crystal, symmetry, functional, result
ruthenium iridium antimonide RuIrSb6, #12, r²SCAN+rVV10, Vzz(Ru) 4.38 ×10²¹ V/m²; electric field gradient asymmetry η at the ruthenium nucleus 0.14; Ru quadrupolar coupling constant CQ (absolute value) 48.7 MHz; highest zero-field quadrupole resonance frequency of the Ru nuclei 14.6 MHz
Ce2PO2, #164, DFT (r2SCAN), Vzz(P) 0.14 ×10²¹ V/m²; electric field gradient asymmetry η at the phosphorus nucleus 0.00; Vzz(O) -1.07 ×10²¹ V/m²; electric field gradient asymmetry η at the oxygen nucleus 0.00; O quadrupolar coupling constant CQ (absolute value) 0.661 MHz; highest zero-field quadrupole resonance frequency of the O nuclei 0.198 MHz
intermetallic Co3Ni3Pt, #176, DFT (r2SCAN), Vzz(Co) -1.89 ×10²¹ V/m²; electric field gradient asymmetry η at the cobalt nucleus 0.53; Co quadrupolar coupling constant CQ (absolute value) 19.2 MHz; highest zero-field quadrupole resonance frequency of the Co nuclei 3.99 MHz; Vzz(Ni) -1.32 ×10²¹ V/m²
scandium rhodium silicide Sc5Rh4Si10, #127, DFT (r2SCAN), Vzz(Rh) -3.45 ×10²¹ V/m²; electric field gradient asymmetry η at the rhodium nucleus 0.26
WNi3, Pmmn, DFT (r2SCAN), Vzz(W) 5.87 ×10²¹ V/m²; electric field gradient asymmetry η at the tungsten nucleus 0.84
barium titanium sulfide (BaTiS3), #9, DFT (r2SCAN), Vzz(Ba) 4.73 ×10²¹ V/m²; electric field gradient asymmetry η at the barium nucleus 0.18; Ba quadrupolar coupling constant CQ (absolute value) 27.0 MHz; highest zero-field quadrupole resonance frequency of the Ba nuclei 13.6 MHz; Vzz(Ti) 2.70 ×10²¹ V/m²; electric field gradient asymmetry η at the titanium nucleus 0.83
intermetallic MnCoRh6, #123, DFT (r2SCAN), Vzz(Mn) -0.38 ×10²¹ V/m²; electric field gradient asymmetry η at the manganese nucleus 0.00; Mn quadrupolar coupling constant CQ (absolute value) 3.07 MHz; highest zero-field quadrupole resonance frequency of the Mn nuclei 0.920 MHz; Vzz(Co) 0.95 ×10²¹ V/m²; electric field gradient asymmetry η at the cobalt nucleus 0.00
manganese gold gallium carbide Mn4AuGaC2, #187, DFT (r2SCAN), Vzz(Ga) -10.3 ×10²¹ V/m²; electric field gradient asymmetry η at the gallium nucleus 0.00; Ga quadrupolar coupling constant CQ (absolute value) 42.5 MHz; highest zero-field quadrupole resonance frequency of the Ga nuclei 21.2 MHz; Vzz(C) 0.39 ×10²¹ V/m²; electric field gradient asymmetry η at the carbon nucleus 0.00
K2Li4AsP, #25, DFT (r2SCAN), Vzz(As) 6.94 ×10²¹ V/m²; electric field gradient asymmetry η at the arsenic nucleus 0.62; As quadrupolar coupling constant CQ (absolute value) 52.2 MHz; highest zero-field quadrupole resonance frequency of the As nuclei 27.7 MHz; Vzz(P) 2.63 ×10²¹ V/m²; electric field gradient asymmetry η at the phosphorus nucleus 0.32
bismuth zinc oxide Bi2ZnO5, #61, DFT (r2SCAN), Vzz(Zn) -4.96 ×10²¹ V/m²; electric field gradient asymmetry η at the zinc nucleus 0.57; Zn quadrupolar coupling constant CQ (absolute value) 14.6 MHz; highest zero-field quadrupole resonance frequency of the Zn nuclei 4.16 MHz
lithium barium nitride LiBa2N, #137, r²SCAN+rVV10, Vzz(Li) -0.44 ×10²¹ V/m²; electric field gradient asymmetry η at the lithium nucleus 0.01; Li quadrupolar coupling constant CQ (absolute value) 0.422 MHz; highest zero-field quadrupole resonance frequency of the Li nuclei 0.211 MHz; Vzz(N) 0.85 ×10²¹ V/m²; electric field gradient asymmetry η at the nitrogen nucleus 0.16
RbCuSb2Se4·H2O, Pnma, DFT (r2SCAN), Vzz(Rb) -3.96 ×10²¹ V/m²; electric field gradient asymmetry η at the rubidium nucleus 0.59; Rb quadrupolar coupling constant CQ (absolute value) 12.8 MHz; highest zero-field quadrupole resonance frequency of the Rb nuclei 6.76 MHz; Vzz(Cu) 2.46 ×10²¹ V/m²; electric field gradient asymmetry η at the copper nucleus 0.34
bismuth tellurobromide (BiTeBr), #156, r²SCAN+rVV10, Vzz(Bi) 2.87 ×10²¹ V/m²; electric field gradient asymmetry η at the bismuth nucleus 0.00; Bi quadrupolar coupling constant CQ (absolute value) 29.3 MHz; highest zero-field quadrupole resonance frequency of the Bi nuclei 4.89 MHz; Vzz(Te) -5.09 ×10²¹ V/m²; electric field gradient asymmetry η at the tellurium nucleus 0.00
intermetallic YGa3, #194, DFT (r2SCAN), Vzz(Ga) -0.76 ×10²¹ V/m²; electric field gradient asymmetry η at the gallium nucleus 0.75; Ga quadrupolar coupling constant CQ (absolute value) 3.15 MHz; highest zero-field quadrupole resonance frequency of the Ga nuclei 1.72 MHz
intermetallic Y2NiPd, #11, DFT (r2SCAN), Vzz(Ni) -2.46 ×10²¹ V/m²; electric field gradient asymmetry η at the nickel nucleus 0.85; Ni quadrupolar coupling constant CQ (absolute value) 9.65 MHz; highest zero-field quadrupole resonance frequency of the Ni nuclei 5.37 MHz; Vzz(Pd) -7.27 ×10²¹ V/m²; electric field gradient asymmetry η at the palladium nucleus 0.25
Au2ZnAl2, Pmmn, DFT (r2SCAN), Vzz(Zn) 2.53 ×10²¹ V/m²; electric field gradient asymmetry η at the zinc nucleus 0.80; Zn quadrupolar coupling constant CQ (absolute value) 7.48 MHz; highest zero-field quadrupole resonance frequency of the Zn nuclei 2.04 MHz
Tl2CaTa2O7, C2/m, r²SCAN+rVV10, Vzz(Ta) -18.8 ×10²¹ V/m²; electric field gradient asymmetry η at the tantalum nucleus 0.00; Ta quadrupolar coupling constant CQ (absolute value) 1440 MHz; highest zero-field quadrupole resonance frequency of the Ta nuclei 309 MHz
scandium bismuth telluride Sc10Bi3Te3, #189, DFT (r2SCAN), Vzz(Bi) 11.4 ×10²¹ V/m²; electric field gradient asymmetry η at the bismuth nucleus 0.23; Bi quadrupolar coupling constant CQ (absolute value) 116 MHz; highest zero-field quadrupole resonance frequency of the Bi nuclei 19.3 MHz; Vzz(Te) 1.35 ×10²¹ V/m²; electric field gradient asymmetry η at the tellurium nucleus 0.68
rhodium iridium tantalum oxide RhIrTaO6, #102, DFT (r2SCAN), Vzz(Rh) -3.26 ×10²¹ V/m²; Vzz(Ta) 6.42 ×10²¹ V/m²; Ta quadrupolar coupling constant CQ (absolute value) 492 MHz; highest zero-field quadrupole resonance frequency of the Ta nuclei 105 MHz
BaSrInGa, Amm2, DFT (r2SCAN), Vzz(Ba) 3.97 ×10²¹ V/m²; electric field gradient asymmetry η at the barium nucleus 0.58; Ba quadrupolar coupling constant CQ (absolute value) 22.7 MHz; highest zero-field quadrupole resonance frequency of the Ba nuclei 12.0 MHz; Vzz(Sr) -1.83 ×10²¹ V/m²; electric field gradient asymmetry η at the strontium nucleus 0.32
strontium calcium tin hydride SrCa2SnH2, #63, DFT (r2SCAN), Vzz(Sr) 4.77 ×10²¹ V/m²; electric field gradient asymmetry η at the strontium nucleus 0.29; Sr quadrupolar coupling constant CQ (absolute value) 35.2 MHz; highest zero-field quadrupole resonance frequency of the Sr nuclei 5.82 MHz; Vzz(Ca) 2.98 ×10²¹ V/m²; electric field gradient asymmetry η at the calcium nucleus 0.22
MgZn3, P63/mmc, DFT (r2SCAN), Vzz(Mg) -0.11 ×10²¹ V/m²; electric field gradient asymmetry η at the magnesium nucleus 0.00; Mg quadrupolar coupling constant CQ (absolute value) 0.526 MHz; highest zero-field quadrupole resonance frequency of the Mg nuclei 0.158 MHz; Vzz(Zn) 1.64 ×10²¹ V/m²; electric field gradient asymmetry η at the zinc nucleus 0.57
VNi5Pt2, Pbam, DFT (r2SCAN), Vzz(V) 2.61 ×10²¹ V/m²; electric field gradient asymmetry η at the vanadium nucleus 0.01; V quadrupolar coupling constant CQ (absolute value) 3.28 MHz; highest zero-field quadrupole resonance frequency of the V nuclei 0.702 MHz
intermetallic BaAuGa2, #63, DFT (r2SCAN), Vzz(Ba) 13.2 ×10²¹ V/m²; electric field gradient asymmetry η at the barium nucleus 0.56; Ba quadrupolar coupling constant CQ (absolute value) 75.6 MHz; highest zero-field quadrupole resonance frequency of the Ba nuclei 39.7 MHz; Vzz(Ga) 4.45 ×10²¹ V/m²; electric field gradient asymmetry η at the gallium nucleus 0.29